First-principles data

When YSbTe4 (space group P4mm) is calculated with optB86b-vdW, the conventional cell volume (12 atoms) is 376.7 Å³ and the volume per atom is 31.39 Å³.
When HfTa3In8 (space group I4/mmm) is calculated with r2SCAN+SOC, the cell volume V is 523.6 Å³, the number of formula units Z is 2 and the volume per atom is 21.82 Å³.
When La2SnF8 (space group C2/m) is calculated with DFT (r2SCAN), the volume of the conventional unit cell (Z = 2) is 314.6 Å³ and the volume per atom is 14.30 Å³.
We ran DFT (r2SCAN) on CsSb3Te2 (space group Cm) and found that its volume of the unit cell is 454.1 Å³, its number of atoms in the cell is 12 and its volume per atom is 37.84 Å³.
We ran r2SCAN+rVV10 on NbCu2Zn3 (space group P4/mmm) and found that its volume of the unit cell (Z = 1) is 80.44 Å³.
We ran r2SCAN+U on Ti4CO5 (space group C2/m) and found that its unit cell volume is 218.8 Å³, its number of formula units Z is 2 and its volume per atom is 10.94 Å³.
When Cd2SeTe (space group P4/nmm) is calculated with WC, the unit cell volume (8 atoms) is 197.6 Å³ and the volume per atom is 24.70 Å³.
When BaIn4I6 (space group Cm) is calculated with r2SCAN+rVV10, the unit-cell volume (Z = 2) is 916.1 Å³ and the volume per atom is 41.64 Å³.
When ScTiIrNi (space group F-43m) is calculated with DFT (r2SCAN), the unit cell volume (16 atoms) is 242.4 Å³ and the volume per atom is 15.15 Å³.
We ran DFT (r2SCAN) on PtAs2 (space group Pa-3) and found that its volume of the unit cell is 217.0 Å³ and its number of atoms in the cell is 12.
When InGa3As2Sb2 (space group Fmm2) is calculated with PET-MAD-S 1.6 (machine-learned potential), the cell volume is 868.8 Å³, the number of atoms in the cell is 32 and the volume per atom is 27.15 Å³.
When SnGe6C (space group Pm) is calculated with r2SCAN+SOC, the unit cell volume is 168.0 Å³ and the number of atoms in the cell is 8.
We ran DFT (PBEsol) on GaSb and found that its unit cell volume is 228.3 Å³, its number of formula units Z is 4 and its volume per atom is 28.54 Å³.
When spinel CdIn2S4 is calculated with DFT (PBE), the cell volume V (Z = 8) is 1331 Å³.
When ZrSi3O8 (space group Immm) is calculated with DFT (r2SCAN), the conventional cell volume (Z = 2) is 218.4 Å³.
When Ho3Mn2Si3 (space group Cmcm) is calculated with DFT (PBE), the cell volume is 606.1 Å³ and the number of formula units Z is 4.
When IrGa2 (space group Immm) is calculated with rev-vdW-DF2, the unit cell volume (6 atoms) is 87.04 Å³.
We ran DFT (r2SCAN) on Sr2N (space group R-3m) and found that its unit cell volume (hexagonal axes, Z = 3) is 268.1 Å³.
When KSbF6 (space group R-3) is calculated with N12, the volume of the unit cell (hexagonal axes) is 378.0 Å³ and the number of formula units Z is 3.
We ran mBEEF on RbLiZnS2 (space group C2/c) and found that its unit cell volume (20 atoms) is 451.6 Å³.
We ran PET-OMAD-S (machine-learned potential) on Hf2TiN3 (space group P-3m1) and found that its unit cell volume (6 atoms) is 64.25 Å³.
We ran AM05 on HgZnS2 (space group R3m) and found that its conventional cell volume (hexagonal axes) is 274.8 Å³ and its number of atoms in the cell is 12.
We ran DFT (r2SCAN) on Sc3S (space group Cmcm) and found that its unit-cell volume (Z = 4) is 321.3 Å³ and its volume per atom is 20.08 Å³.
We ran DFT (PBEsol) on Pb2STe (space group P4/mmm) and found that its cell volume V is 119.5 Å³ and its number of formula units Z is 1.